## a-(SiO2)0.94(MgO)0.06
r2SCAN+rVV10 results
remark: a learned potential made the glass
vibrational entropy (300 K): 1.71 k_B per atom
energy of zero-point motion: 104 meV per atom